crystal, space group, functional, remark, result
GdRe4GeSi, Cmmm, DFT (r2SCAN), -, total spin moment per formula unit 0.00 μB
RhTeI, C2/m, r2SCAN+D3, -, magnetic moment 0.00 μB/formula unit
MnCo, P4/mmm, rSCAN, not the ground state, net magnetic moment 5.08 μB per formula unit
BaAg2BiF8, Pmn21, DFT (r2SCAN), -, net moment per formula unit 1.00 μB
La3Zn4Si4, Immm, r2SCAN+rVV10, -, net moment 0.00 μB/formula unit
Rh2PtGa, I4/mcm, DFT (r2SCAN), -, magnetic moment 0.00 μB per formula unit
La3Ni, Pnma, r2SCAN+rVV10, -, magnetic moment 0.00 μB per formula unit
Cs2Al2Sb2O7, P-3m1, hybrid DFT (HSE06), -, net moment 0.00 μB/formula unit
CaCoGeO4, Pnma, DFT (r2SCAN), -, net moment 3.00 μB/formula unit
Ba3(CN2)2Te, P-3m1, DFT (r2SCAN), -, total spin moment per formula unit 0.00 μB
MgCrSi, P4/nmm, DFT (r2SCAN), -, total spin moment per formula unit 0.00 μB
TlAsS2, Cc, r2SCAN+rVV10, -, total magnetic moment per formula unit 0.00 μB
TiMnCu4Al2, P4/mmm, DFT (r2SCAN), -, net moment per formula unit 4.09 μB
Pb3TeSe2, P-3m1, r2SCAN+rVV10, -, total spin moment 0.00 μB per formula unit
Co2Ru2GeSi, P4mm, HISS, doubtful: the cell isn't fully relaxed; another spin order may be lower, net magnetic moment 5.89 μB per formula unit
Fe12(BO3)(CO3)11, P1, r2SCAN+U, -, net magnetic moment 1.00 μB/formula unit